DFT results

tetragonal SnBeAg2Se4 (I-42m, no. 121) | r2SCAN+rVV10 shifted to the HSE06 gap | static refractive index n(0): 2.90 | optical dielectric constant: 8.42 | refractive index n (λ = 589 nm): 2.65 | birefringence Δn at long wavelengths: 0.099 | double refraction for 589 nm light: 0.736 | energy at which direct absorption first reaches 1 per micrometre: 0.73 eV
non-crystalline (HfO2)0.9(BaO)0.1 | r2SCAN+rVV10 (remark: a learned potential made the glass) | harmonic cV at 100 K: 0.121 kJ/(kg K) | harmonic cV at 150 K: 0.174 kJ/(kg K) | harmonic cV at 200 K: 0.217 kJ/(kg K) | harmonic cV at 250 K: 0.248 kJ/(kg K) | harmonic cV at 300 K: 0.271 kJ/(kg K) | harmonic cV at 400 K: 0.301 kJ/(kg K)
GaPaBr6 (C2/m) | r2SCAN+rVV10 | convex hull distance ΔE_hull: 53 meV/atom | cohesive energy (E_coh): 3.66 eV atom⁻¹ | calculated density: 4.63 g/cm^3 | formation enthalpy with spin-orbit coupling: -1.326 eV atom⁻¹
tetragonal GaIr2Zr (I4/mmm, no. 139) | PET-OMat-S (machine-learned potential) | polycrystalline shear modulus in the Voigt-Reuss-Hill approximation: 74.24 GPa | VRH Young's modulus: 198.7 GPa | elastic constant C11: 256.5 GPa | elastic constant C12: 186.2 GPa | elastic constant C13: 164.9 GPa | elastic constant C33: 300.2 GPa
KNa2POS3 (Cm), +3% biaxial strain in the (001) plane | PBEsol | E_strain: 3.599 meV/atom | ⟨σ∥⟩ (tension positive): 0.747 GPa
monoclinic Pt3NiGe4 (Pm, no. 6) | r²SCAN | volume: 15.7 Å^3/atom
monoclinic BiCuBaTe3 (P21/m, no. 11), (010) surface, 8.8 Å film | HSE06 | average distance from each atom to its closest neighbor: 2.864 Å | slab thickness between the outermost nuclei: 7.554 Å | minimum nearest-neighbour distance: 2.576 Å
AgZrVO5 (C2/c) | HSE06 | calculated energy gap: 3.46 eV
α-KrF2 (I4/mmm, no. 139), at 2 GPa | rVV10 | minimum optical phonon frequency ω_min at the Γ point (imaginary modes negative): 168.1 1/cm
orthorhombic ScAlN2(010) [wurtzite (10-10)]/anti-Ruddlesden-Popper Ca4P2O(001) heterojunction | r2SCAN+rVV10 with HSE06 band edges | valence band offset (ScAlN2 relative to Ca4P2O): -1.49 eV | conduction band offset (ScAlN2 relative to Ca4P2O): 0.688 eV
monoclinic In2BaO4 (P21/c, no. 14), free carriers (electrons) | HSE06 | peak relaxation-time-normalized power factor at 300 K: 2.2 ×10¹⁰ W/(m K² s) | peak relaxation-time-normalized power factor at 600 K: 6.1 ×10¹⁰ W/(m K² s) | peak relaxation-time-normalized power factor at 900 K: 11 ×10¹⁰ W/(m K² s)
orthorhombic NiScP (Pnma, no. 62) | r2SCAN with spin–orbit coupling (remark: The undoped crystal's own electrons and holes change the coefficient by 10 μV/K or more up to 10²⁰ per cm³ at 300 K, up to 10²⁰ at 600 K and up to 10²¹ at 900 K, and the second set's often at heavier doping and lower temperature too. Those values, of which some even have their sign reversed, hang on the overlap, and on giving electrons and holes the same relaxation time. r2SCAN can close a real gap. HSE06 gives these bands no gap) | Seebeck coefficient Sc of the undoped material at 300 K: -99 uV/K | Seebeck coefficient Sc of the undoped material at 600 K: -92 uV/K | Seebeck coefficient Sc of the undoped material at 900 K: -96 uV/K